r²SCAN+rVV10 with HSE06 band edges run on SiGe (110) with a LaAsTe (100) overlayer finished: CBM of LaAsTe relative to SiGe = -0.56 eV